DFT results

PET-MAD-S 1.6 (machine-learned potential) gives Ti2NbN3 (P-3m1) a unit cell volume of 59.57 Å³ and a number of atoms in the cell of 6.